{"formula": "Rb2AgAsF6", "sg": "Fm-3m", "case": "on the lattice of Rb2NaAsF6", "xc": "GGA-PBEsol", "lowest ω_opt(Γ) (< 0 if imaginary) [cm-1]": -70.26, "average high-frequency dielectric constant": 3.267, "mean long-wavelength refractive index": 1.808, "Δn (ne − no)": 0.000}